According to r²SCAN+D3, Au₂Zr (space group I4/mmm) (remark: in its own antiferromagnetic order) has a magnetization M of 0.0 μB/atom.